formula, space group, system, method, bulk modulus [GPa], measured
GaInAg₂Te₄, No. 82, -, r²SCAN+rVV10, 47, -
Au₂PtMg₄, No. 166, -, r2SCAN meta-GGA, 83, -
Ti6RuRh, I4/mmm, on the lattice of Zr6RuRh, r2SCAN meta-GGA, 44, -
Ga₂Te₃ (gallium sesquitelluride), No. 44, -, DFT (PBEsol), 28, -
ZnAgF₄, No. 14, -, r2SCAN meta-GGA, 86, -
Pd₃Mg₉Ca, No. 12, -, r2SCAN meta-GGA, 57, -
BiPtBaO₆, No. 162, -, SevenNet-l3i5 (machine-learned potential), 78, -
AlRhNiSc, No. 216, -, r2SCAN meta-GGA, 159, -
BiPd₅, No. 67, -, MACE-MPA-0 (machine-learned potential), 139, -
NiCu8Sn3, Cmcm, -, r2SCAN meta-GGA, 129, -
Pt₂Ge₅, No. 15, -, r2SCAN meta-GGA, 123, -
CaYRuH6, F-43m, -, r2SCAN meta-GGA, 77, -
Ba8RhPt2Au, P2/m, -, r2SCAN meta-GGA, 23, -
AgHF2, P63/mmc, -, DFT (PBEsol), 45, -
Cs2CdS2, Ibam, -, DFT (PBEsol), 22, -
Al₄Mo₂Sc, No. 139, -, SevenNet-0 (machine-learned potential), 130, -
InSc₃, No. 221, -, r2SCAN meta-GGA, 66, -
GaCaKNF, No. 129, -, r2SCAN meta-GGA, 58, -
LaMg4Zn, P-62m, -, r2SCAN meta-GGA, 44, -
Pt₂BaP₃, No. 14, -, r2SCAN meta-GGA, 96, -
wurtzite GaN, P63mc, -, revTPSS, 183, "bulk modulus 210 GPa (wurtzite, Brillouin scattering)"
Bi2Te2S, P21/m, -, r²SCAN+rVV10, 35, -
Sr6Ga2O, Fm-3m, -, MACE-MPA-0 (machine-learned potential), 22, -
MoTeSe, P-6m2, -, r²SCAN+rVV10, 45, -
Al₃AgZr₃Si₂, No. 189, -, PET-OMat-S (machine-learned potential), 120, -
HfTi3C2N2, R-3m, -, PET-OMat-S (machine-learned potential), 251, -
Fe₂TaHf, No. 123, -, r2SCAN meta-GGA, 185, -
ReGa₂₀Sc₁₁O₄₈, No. 22, -, r2SCAN meta-GGA, 185, -
MnSnGeO6, P42nm, -, r²SCAN+U, 231, -
PdHg₂Tl₂Cl₈, No. 12, -, r²SCAN+rVV10, 22, -
Ta₅HfC₄, No. 12, -, r2SCAN meta-GGA, 263, -
Fe₁₁Mo₆C₅, No. 12, -, r2SCAN meta-GGA, 210, -